ZrSi2N4 (P2_1/m, monoclinic) by PET-OMAD-S (machine-learned potential) → cell volume (14 atoms) 173.5 Å³
BaZnIn (C2/m) by r²SCAN → cell volume 354.7 Å³, number of formula units Z 4
Hf5Co8Rh2In5 (I4/m) by r²SCAN → cell volume 624.0 Å³, number of formula units Z 2
Sr2CuCl4I2 (I4/mmm, tetragonal) by PBE → cell volume 627.2 Å³, number of formula units Z 2
CsTl2BiF6 (R3, rhombohedral) by PBEsol (remark: doubtful: two programs disagree under PBEsol) → cell volume (hexagonal axes) 672.9 Å³, number of formula units Z 3, volume per atom 22.43 Å³
Ca3In2Al (Cmmm, orthorhombic) by r²SCAN → cell volume (12 atoms) 329.0 Å³
Ta2Se5 (Cmmm, orthorhombic) by MACE-MPA-0 (machine-learned potential) → cell volume (14 atoms) 394.1 Å³, volume per atom 28.15 Å³
CrNiRh2 (P4/mmm, tetragonal) by PET-OMat-S (machine-learned potential) → cell volume 51.56 Å³, number of formula units Z 1
stannous chloride (P3, trigonal) by optB86b-vdW → cell volume 686.9 Å³, number of formula units Z 9
MnRhO2(SeO3) (Pna2_1, orthorhombic) by r2SCAN+U+rVV10 → cell volume 359.7 Å³, number of atoms in the cell 32
BaSrGe4Sb4 (P2/m, monoclinic) by vdW-DF3-opt1 → cell volume 287.6 Å³, number of formula units Z 1
Sr2MgSn (Fm-3m, cubic) by PBEsol → cell volume 515.5 Å³, number of formula units Z 4
CaZn3Ga (I4mm, tetragonal) by r²SCAN → cell volume 186.6 Å³, number of formula units Z 2, volume per atom 18.66 Å³
SrPtAl6 (P4/mmm, tetragonal) by r²SCAN → cell volume 159.3 Å³, number of formula units Z 1
Al8AsPSb6 (Amm2, orthorhombic) by PBEsol → cell volume 866.1 Å³, number of formula units Z 2, volume per atom 27.07 Å³
CoHfF6 (P-1, triclinic) by r2SCAN+U → cell volume 117.8 Å³, number of formula units Z 1